CuRuTi6 (space group I4/mmm, No. 139) was studied in SCAN+rVV10, where its theoretical bandgap energy equals 0.0 eV.

Within HSE06 with spin–orbit coupling, HgSnTe4Tl2 (space group I-42m, No. 121) is found to have a Sa (undoped, 300 K) of -164 uV/K, a Sa (undoped, 600 K) of -115 uV/K, a Sa (undoped, 900 K) of -105 uV/K, an undoped thermopower at 300 K with ∇T along c of -683 uV/K, an undoped thermopower at 600 K with ∇T along c of -408 uV/K and an undoped thermopower at 900 K with ∇T along c of -309 uV/K.

Within r²SCAN+rVV10, Ag2HgSSnTe3 (space group Cm, No. 8) is found to have a 4d orbital population per Ag atom (occupied states) of 9.9, an Ag 4d-band center vs. VBM (occupied states) of -3.87 eV, a 5d orbital population per Hg atom (occupied states) of 10, a Hg 5d-band center vs. VBM (occupied states) of -7.07 eV, a 5s orbital population per Sn atom (occupied states) of 1.4 and a Sn 5s-band center vs. VBM (occupied states) of -8.30 eV.

Oxygen replacing phosphorus in ordered InAs0.25P0.75 (space group Amm2, No. 38) (Wyckoff position 4d (0, 0.25, 0.62), growth conditions most favorable for the defect) was studied in r²SCAN+rVV10 with HSE06 band edges, where its defect formation energy ΔHD,q (q = +1, EF = EV) equals 0.95 eV, its defect formation energy ΔHD,q (q = 0, EF = EV) equals 1.84 eV and its defect formation energy ΔHD,q (q = -1, EF = EV) equals 3.00 eV.

Within HSE06, CrNa3O4 (space group P21, No. 4) is found to have a theoretical direct band gap of 2.51 eV.

Within the free ion's multiplets, RbEuS2 (space group R-3m) is found to have an effective magnetic moment of the free f ion at 300 K of 3.1 Bohr magnetons.

The (100) surface plane of Ba2Cu2O3 (space group C2/m, No. 12) (O termination above Ba, from the bulk band edges) was studied in r2SCAN, where its E_vac − E_CBM equals 1.4 eV.

MoNb4Ta (space group Cmmm, No. 65) (-1% axial strain in the [100] direction) was studied in HSE06, where its theoretical bandgap energy equals 0.0 eV.